DFT results

DFT-PBEsol predicts that CaSiTeO6 (P312) has a Voigt–Reuss–Hill shear modulus of 66.34 GPa, an E_Hill of 168.7 GPa, an elastic stiffness constant C11 of 301.3 GPa, an elastic stiffness constant C12 of 121.3 GPa and an elastic stiffness constant C13 of 56.63 GPa.
DFT (LDA) gives rhombohedral Pb4SSeTe2 (R-3m, #166) a Voigt–Reuss–Hill shear modulus of 32.82 GPa, an E_Hill of 82.11 GPa, an elastic stiffness constant C11 of 97.11 GPa, an elastic stiffness constant C12 of 27.18 GPa and an elastic stiffness constant C13 of 41.72 GPa.
PET-OMAD-S (machine-learned potential) gives rhombohedral Pb2Si3Ge5 (R3m, #160) a Voigt–Reuss–Hill shear modulus of 21.74 GPa, an E_Hill of 57.67 GPa, an elastic stiffness constant C11 of 87.76 GPa, an elastic stiffness constant C12 of 38.01 GPa, an elastic stiffness constant C13 of 36.10 GPa and an elastic stiffness constant C33 of 104.1 GPa.
DFT-PBEsol predicts that BaSBr (Immm) has a Voigt–Reuss–Hill shear modulus of 7.69 GPa, an E_Hill of 20.93 GPa, a ν_H of 0.360, a longitudinal acoustic velocity (polycrystalline average) of 2.939 km/s and a transverse elastic wave velocity in the polycrystal of 1.374 km/s.